DFT results

With r2SCAN with HSE06 band edges, we obtain for the point defect Hᵢ in ZnP₄ [P4₁2₁2] a transition level ε(+/−) measured from the VBM of 1.10 eV and a transition level ε(+/−) measured down from the CBM of 0.46 eV.

With HSE06, we obtain for the point defect Mg_Cu in NbCu₂AgSe₄ [P4̄2m] (remark: further charges may be stable) a transition level ε(+/0) measured from the VBM of 1.38 eV and a transition level ε(+/0) measured down from the CBM of 0.64 eV.

With DD-RSH-CAM, we obtain for the point defect Vac_Te in Te₄O₉ [R3̄] (18f site, fractional coordinates 0.02, 0.28, 0.58) (remark: further charges may be stable) a transition level ε(3+/2+) measured from the VBM of 0.95 eV, a transition level ε(3+/2+) measured down from the CBM of 3.50 eV, a transition level ε(2+/+) measured from the VBM of 1.03 eV, a transition level ε(2+/+) measured down from the CBM of 3.42 eV, a transition level ε(+/0) measured from the VBM of 2.17 eV and a transition level ε(+/0) measured down from the CBM of 2.28 eV.

Calculations on the point defect Vac_O in Ti₂SrBaO₆ [I4mm] (site multiplicity 4, Wyckoff letter b, coordinates 0, 0.5, 0.01) with DD-RSH-CAM (remark: further charges may be stable; By its imaginary polar vibration the perfect crystal would distort at 0 K, and these numbers are for the undistorted form) yield a transition level ε(2+/+) measured from the VBM of 3.56 eV.

Calculations on S on F's site in ZrSnF6 [P2/c] (site 4g at 0.24 0.31 0.42) with r2SCAN+rVV10 with HSE06 band edges (remark: further charges may be stable) yield a transition level ε(3+/+) measured from the VBM of 1.40 eV, a transition level ε(3+/+) measured down from the CBM of 3.63 eV, a transition level ε(+/0) measured from the VBM of 1.66 eV, a transition level ε(+/0) measured down from the CBM of 3.37 eV, a transition level ε(0/−) measured from the VBM of 1.94 eV and a transition level ε(0/−) measured down from the CBM of 3.09 eV.

With DD-RSH-CAM, we obtain for Cl on O's site in Bi(HSeO3)(SeO3) [Cc] (site 4a at 0.24 0.23 0.13) a transition level ε(+/0) measured from the VBM of 3.16 eV, a transition level ε(+/0) measured down from the CBM of 3.02 eV, a transition level ε(0/−) measured from the VBM of 3.48 eV and a transition level ε(0/−) measured down from the CBM of 2.70 eV.

Calculations on interstitial Cl in CuAlCl4 [P-42c] with r2SCAN with HSE06 band edges (remark: further charges may be stable) yield a transition level ε(0/−) measured from the VBM of 2.09 eV and a transition level ε(0/−) measured down from the CBM of 2.40 eV.

Calculations on the point defect P_Si in SiSeS [C2/m] with HSE06 yield a transition level ε(+/0) measured from the VBM of 1.70 eV, a transition level ε(+/0) measured down from the CBM of 1.44 eV, a transition level ε(0/−) measured from the VBM of 1.99 eV and a transition level ε(0/−) measured down from the CBM of 1.15 eV.

With DD-RSH-CAM, we obtain for S vacancy in AuGaS2 [Cc] (site 4a at 0.26 0.17 0.77) (remark: further charges may be stable) a transition level ε(2+/0) measured from the VBM of 0.28 eV, a transition level ε(2+/0) measured down from the CBM of 2.32 eV, a transition level ε(0/−) measured from the VBM of 1.84 eV, a transition level ε(0/−) measured down from the CBM of 0.76 eV, a transition level ε(−/2−) measured from the VBM of 2.54 eV and a transition level ε(−/2−) measured down from the CBM of 0.06 eV.

With HSE06, we obtain for the point defect Sn_Bi in GaBiCa₂O₆ [P2₁/c] (remark: further charges may be stable) a transition level ε(+/−) measured from the VBM of 1.07 eV and a transition level ε(+/−) measured down from the CBM of 1.68 eV.

Calculations on a nearest-neighbor Hᵢ–N_O pair in rutile GeO₂ [P4₂/mnm] with r²SCAN (remark: N_O–H_i(+6) can rearrange into a lower defect; N_O–H_i(+6) may not be converged; N_O–H_i(+4) may not be converged; the host may rearrange around N_O–H_i(+6)) yield a transition level ε(6+/4+) measured from the VBM of -0.91 eV.

With r²SCAN, we obtain for a nearest-neighbor Vac_N–O_N pair in β-Si₃N₄ [P6₃/m] (remark: O_N–v_N(-2) has rearranged away from the named sites; the host may rearrange around O_N–v_N(-3)) a transition level ε(2−/3−) measured from the VBM of 4.43 eV.

With DD-RSH-CAM, we obtain for the point defect Mg_Na in Al₆NaRb₂F₂₁ [C2] (remark: further charges may be stable; By its imaginary polar vibration the perfect crystal would distort at 0 K, and these numbers are for the undistorted form) a transition level ε(+/−) measured from the VBM of 13.52 eV and a transition level ε(+/−) measured down from the CBM of 1.06 eV.

Calculations on the point defect Hᵢ in NbLuO₄ [P2/c] with r2SCAN with HSE06 band edges yield a transition level ε(+/−) measured from the VBM of 3.90 eV and a transition level ε(+/−) measured down from the CBM of 1.07 eV.

With HSE06, we obtain for the point defect Li_Sr in Zn₄Cu₂Sr₉O₁₄ [C2/m] (lattice site 4i, frac. coords [0.19, 0, 0.07]) (remark: further charges may be stable) a transition level ε(0/−) measured from the VBM of 0.79 eV and a transition level ε(0/−) measured down from the CBM of 2.84 eV.

Calculations on the point defect Si_Ga in GaCuTeS [Cc] with DD-RSH-CAM (remark: further charges may be stable) yield a transition level ε(+/−) measured from the VBM of 1.72 eV and a transition level ε(+/−) measured down from the CBM of 0.27 eV.

With r2SCAN with HSE06 band edges, we obtain for N on Ge's site in Ca2Ge [Fm-3m] a transition level ε(+/0) measured from the VBM of 1.01 eV and a transition level ε(+/0) measured down from the CBM of 0.02 eV.

Calculations on the point defect Nb_Hf in Hf₂Al₂Ca₂O₉ [Pbcn] with HSE06 yield a transition level ε(+/0) measured from the VBM of 4.09 eV, a transition level ε(+/0) measured down from the CBM of 2.76 eV, a transition level ε(0/−) measured from the VBM of 5.15 eV, a transition level ε(0/−) measured down from the CBM of 1.70 eV, a transition level ε(−/2−) measured from the VBM of 6.08 eV and a transition level ε(−/2−) measured down from the CBM of 0.76 eV.

Calculations on the point defect O_N in Si₂ON₂ [Cmc2₁] with r2SCAN with HSE06 band edges (remark: further charges may be stable) yield a transition level ε(+/−) measured from the VBM of 4.59 eV and a transition level ε(+/−) measured down from the CBM of 2.02 eV.

Calculations on the point defect Nᵢ in Th3P4-type Zr₃N₄ with HSE06 yield a transition level ε(+/−) measured from the VBM of 0.67 eV and a transition level ε(+/−) measured down from the CBM of 0.90 eV.

Calculations on the point defect Hᵢ in ilmenite-type ZnGeO₃ [R3̄] with DD-RSH-CAM yield a transition level ε(+/0) measured from the VBM of 5.82 eV and a transition level ε(+/0) measured down from the CBM of 0.02 eV.

Calculations on the point defect S_O in SbP₅O₁₄ [Pnma] (crystallographic site 8d, x/a = 0.01, y/b = 0.63, z/c = 0.16) with HSE06 yield a transition level ε(2+/+) measured from the VBM of 0.99 eV, a transition level ε(2+/+) measured down from the CBM of 5.33 eV, a transition level ε(+/0) measured from the VBM of 1.04 eV and a transition level ε(+/0) measured down from the CBM of 5.28 eV.

With r2SCAN+rVV10 with HSE06 band edges, we obtain for the point defect Li_Zn in stannite ZnCu₂SiTe₄ [I4̄2m] a transition level ε(0/−) measured from the VBM of 0.04 eV and a transition level ε(0/−) measured down from the CBM of 0.99 eV.

Calculations on the point defect Ge_As in monoclinic ZnAs₂ (4e (0.39, 0.58, 0.72)) with HSE06 yield a transition level ε(0/−) measured from the VBM of 0.03 eV and a transition level ε(0/−) measured down from the CBM of 0.88 eV.